Compound & Symmetry & Theory & Remark & Result \\
\hline
K3V3C2O12 & P31m & PBE+U & another spin order may be lower & net magnetic moment 2.0 μB per formula unit \\
nevskite (BiSe) & - & PBE & - & total spin moment 0.00 μB/formula unit \\